Simulation summary

compound & symmetry & functional & result \\
\hline
BaPd4Al8 & I4/mmm & r²SCAN & elastic constant C$_{11}$ 230 GPa; elastic constant C$_{12}$ 50.4 GPa; elastic constant C$_{13}$ 55.6 GPa; elastic constant C$_{33}$ 228 GPa; elastic constant C$_{44}$ 56.3 GPa; elastic constant C$_{66}$ 55.3 GPa \\
Be$_2$PN$_3$ & Cmc2$_1$, orthorhombic & r²SCAN & magnetic moment 0.00 Bohr magnetons per atom \\